Computed values

According to LDA against the same mixture relaxed again, Mo4 Re3 Si22 W4 in C2/m (compare: mixture) has an energy above the competing phase assemblage in the local-density approximation of 24 meV per atom.